Simulation summary

Compound; Symmetry; Method; Remark; Result
RbRu2O6; P-31m; r2SCAN meta-GGA; the magnetic order is undecided; "largest atomic moment 0.98 μB; magnetisation 0.00 T; size of the spin polarisation at Fermi level 0.00 %"
LiYVO₄; Pmc2₁; r²SCAN+U; -; "largest atomic moment 0.75 μB; magnetisation 0.00 T; lead of parallel spins over the best other order -10 meV per magnetic atom"
Rb₂GeH₂; P-1; r2SCAN meta-GGA; the magnetic order is undecided; "largest atomic moment 0.01 μB; magnetisation 0.01 T; size of the spin polarisation at Fermi level 27 %"
Ca2TiF6; P-3m1; r²SCAN+U; the magnetic order is undecided; "largest atomic moment 1.47 μB; magnetisation 0.20 T; lead of parallel spins over the best other order 0.0 meV per magnetic atom"
TiIn₂Sn; Pmma; r2SCAN meta-GGA; -; "largest atomic moment 0.80 μB; magnetisation 0.00 T; size of the spin polarisation at Fermi level 0.00 %; lead of parallel spins over the best other order -12 meV per magnetic atom"
Rh₃V₂O₁₀; P2₁/c; r2SCAN meta-GGA; the magnetic order is undecided; "largest atomic moment 0.14 μB; magnetisation 0.05 T; size of the spin polarisation at Fermi level 21 %; lead of parallel spins over the best other order 0.8 meV per magnetic atom"
NaMn₂V₂(PO₄)₃; C2/c; r²SCAN+U; -; "largest atomic moment 4.30 μB; magnetisation 0.00 T; lead of parallel spins over the best other order -32 meV per magnetic atom"
TiIn₃₁P₃₂; P-43m; r²SCAN+rVV10; -; "largest atomic moment 0.72 μB; magnetisation 0.00 T; lead of parallel spins over the best other order -9 meV per magnetic atom"
NiCrO₂; P2₁/m; r²SCAN+U; -; "largest atomic moment 2.47 μB; magnetisation 0.53 T; lead of parallel spins over the best other order -15 meV per magnetic atom"
Fe₃Te; P6₃/mmc; r2SCAN meta-GGA; -; "largest atomic moment 2.84 μB; magnetisation 0.00 T; size of the spin polarisation at Fermi level 0.00 %; lead of parallel spins over the best other order -16 meV per magnetic atom"
MnTe₂O₅; P4₂/nbc; r²SCAN+U; -; "largest atomic moment 4.38 μB; magnetisation 0.00 T; lead of parallel spins over the best other order -4 meV per magnetic atom"
Cr₅B₆; Cmmm; r2SCAN meta-GGA; -; "largest atomic moment 1.48 μB; magnetisation 0.00 T; size of the spin polarisation at Fermi level 0.00 %; lead of parallel spins over the best other order -16 meV per magnetic atom"
Cs₄Pd; P-6m2; r²SCAN+rVV10; the magnetic order is undecided; "largest atomic moment 0.02 μB; magnetisation 0.01 T; size of the spin polarisation at Fermi level 27 %"
HgZn₃₇MnPtTe₄₀; Pm; r²SCAN+rVV10; the magnetic order is undecided; "largest atomic moment 4.33 μB; magnetisation 0.02 T; size of the spin polarisation at Fermi level 39 %; lead of parallel spins over the best other order -13 meV per magnetic atom"
ScMnInBi₃; C2/m; r²SCAN+rVV10; -; "largest atomic moment 4.11 μB; magnetisation 0.00 T; size of the spin polarisation at Fermi level 0.00 %; lead of parallel spins over the best other order -17 meV per magnetic atom"
La3MnGaS7; P63; r2SCAN meta-GGA; -; "largest atomic moment 4.24 μB; magnetisation 0.00 T; lead of parallel spins over the best other order -94 meV per magnetic atom"
Sr₄O₃; P4mm; r2SCAN meta-GGA; the magnetic order is undecided; "largest atomic moment 0.08 μB; magnetisation 0.01 T; size of the spin polarisation at Fermi level 17 %"
Co₃PtCu₂; P-3m1; r2SCAN meta-GGA; the magnetic order is undecided; "largest atomic moment 2.06 μB; magnetisation 0.98 T; size of the spin polarisation at Fermi level 46 %; lead of parallel spins over the best other order 1 meV per magnetic atom"
lacunar spinel AlV₄S₈; F-43m; r2SCAN meta-GGA; -; "largest atomic moment 1.15 μB; magnetisation 0.26 T; size of the spin polarisation at Fermi level 100 %; lead of parallel spins over the best other order 13 meV per magnetic atom"
copper(II) niobate; Pbcn; r²SCAN+U; -; "largest atomic moment 0.74 μB; magnetisation 0.00 T; lead of parallel spins over the best other order -3 meV per magnetic atom"
MgNiFeSnSe₄; Pmm2; r²SCAN+rVV10; the magnetic order is undecided; "largest atomic moment 3.17 μB; magnetisation 0.02 T; size of the spin polarisation at Fermi level 46 %; lead of parallel spins over the best other order -224 meV per magnetic atom"
Fe2AlGe2; P3m1; r²SCAN+rVV10; -; "largest atomic moment 2.16 μB; magnetisation 0.00 T; size of the spin polarisation at Fermi level 0.00 %; lead of parallel spins over the best other order -93 meV per magnetic atom"
Ti₆ZnSn; P-6m2; r2SCAN meta-GGA; -; "largest atomic moment 0.39 μB; magnetisation 0.01 T; size of the spin polarisation at Fermi level 4 %"
Ti₅Cu₃; P4/mmm; r2SCAN meta-GGA; the magnetic order is undecided; "largest atomic moment 0.81 μB; magnetisation 0.00 T; size of the spin polarisation at Fermi level 0.00 %; lead of parallel spins over the best other order -1 meV per magnetic atom"
CoFeSc₂GaO₇; Pmma; r²SCAN+U; -; "largest atomic moment 3.81 μB; magnetisation 0.00 T; lead of parallel spins over the best other order -126 meV per magnetic atom"
CaCu₃Ni₂W₂O₁₂; Pn-3; r²SCAN+U; -; "largest atomic moment 1.71 μB; magnetisation 0.00 T; lead of parallel spins over the best other order -2 meV per magnetic atom"
HfMoFeCo₃Al₂; Pmm2; r2SCAN meta-GGA; -; "largest atomic moment 1.54 μB; magnetisation 0.00 T; size of the spin polarisation at Fermi level 0.00 %; lead of parallel spins over the best other order -40.2 meV per magnetic atom"